Calculated properties

formula	space group	system	measured	functional	remark	result
LiMnFeO$_{4}$	Imma, No. 74	-	-	r2SCAN+U	-	N$_{v}$ at 300 K 3.3e+19 cm^-3; valence-band separation E$_{v1}$ − E$_{v2}$ within the VBM spin channel 0.23 eV; splitting between the highest spin-up and highest spin-down valence states 0.99 eV
Rh3AuAl4	P4/mmm	-	-	PET-OMat-S (machine-learned potential)	-	volume 14.3 Å^3/atom
Ru$_{2}$CrAl	P4/mmm, No. 123	-	-	DFT (r2SCAN)	-	CIELAB lightness L* 83; a* coordinate in CIELAB color space 1; b* value 5; CIE 1976 a,b chroma 5
Hf$_{3}$Sb/a-SiO$_{2}$ stack	-	-	-	r2SCAN with HSE06 band edges	a learned potential made the glass; doubtful	Schottky barrier to the valence band 5.21 eV
Li$_{4}$WO$_{5}$	P$\bar{1}$, No. 2	point defect Va$_\text{W}$	-	r2SCAN with HSE06 band edges	-	E(−/2−) - E$_{VBM}$ 2.94 eV; E$_{CBM}$ - E(−/2−) 2.12 eV; E(2−/4−) - E$_{VBM}$ 3.52 eV; E$_{CBM}$ - E(2−/4−) 1.54 eV; E(5−/6−) - E$_{VBM}$ 4.33 eV; E$_{CBM}$ - E(5−/6−) 0.73 eV
Cr(110)/antifluorite-structured Li$_{2}$O(110) interface	-	-	-	r2SCAN+rVV10 with HSE06 band edges	-	Schottky barrier to the conduction band 2.94 eV
Hg$_{2}$Ga$_{4}$GeSiP$_{8}$	P2, No. 3	-	-	hybrid DFT (HSE06)	-	computed direct gap E$_{g}$^dir 1.47 eV; computed E$_{g}$ (with SOC) 1.26 eV; ρ 5.07 g/cm^3; energy relative to the most stable decomposition products 31 meV/atom
high quartz (silicon dioxide)	-	-	SiO2 (amorphous, fused silica): band gap = 9.0 eV (298 K)	M05-2X	-	computed energy band gap 10.71 eV